BLYP+D3 gives tetragonal KBa2SbO (P4/mmm, no. 123) a cell volume (5 atoms) of 159.6 Å³.

r²SCAN gives monoclinic CoGaAl2 (Cm, no. 8) a cell volume V of 457.6 Å³, a number of formula units Z of 8 and a volume per atom of 14.30 Å³.

r²SCAN predicts that half-Heusler NiZnSb has a volume of the conventional unit cell (12 atoms) of 203.5 Å³.

r²SCAN gives cubic YMo5 (F-43m, no. 216) a unit cell volume (24 atoms) of 429.6 Å³ and a volume per atom of 17.90 Å³.

HSE predicts that trigonal Mg2Cd2SSe3 (P3m1, no. 156) has a unit cell volume of 213.8 Å³ and a number of formula units Z of 1.

GGA-PBE gives GeCSe4 (Cc) a cell volume V (24 atoms) of 657.4 Å³.

r²SCAN predicts that KMnTe2 (I-4m2) has a unit cell volume of 269.1 Å³ and a number of formula units Z of 2.

r²SCAN gives orthorhombic CuTi6N4 (Cmcm, no. 63) a volume of the unit cell (Z = 4) of 487.1 Å³.

r2SCAN+rVV10 gives SrIn2P2 (P63/mmc) a volume of the unit cell (Z = 2) of 260.5 Å³ and a volume per atom of 26.05 Å³.

mBEEF predicts that orthorhombic Al4N2AsSb (Pmm2, no. 25) has a conventional cell volume (Z = 1) of 132.4 Å³.

r²SCAN gives tetragonal TmCuGa3 (I4mm, no. 107) a cell volume V (10 atoms) of 171.4 Å³.

revPBE+D3 gives rhombohedral Na2SrGeS4 (R3c, no. 161) a unit cell volume (hexagonal axes) of 3205 Å³ and a number of atoms in the cell of 144.

r²SCAN predicts that rhombohedral CsIrF6 (R-3, no. 148) has a unit-cell volume (hexagonal axes) of 423.6 Å³ and a number of formula units Z of 3.

PET-MAD-S 1.6+D3(BJ) (machine-learned potential) gives monoclinic MoSSe (Pm, no. 6) a cell volume of 231.8 Å³ and a number of formula units Z of 4.

PET-OMat-S (machine-learned potential) predicts that tetragonal LuNi2B2C (I4/mmm, no. 139) has a volume of the unit cell of 126.3 Å³ and a number of formula units Z of 2.

GGA-PBEsol predicts that MgSc4Zr (P4/mmm) has a cell volume of 138.1 Å³, a number of formula units Z of 1 and a volume per atom of 23.02 Å³.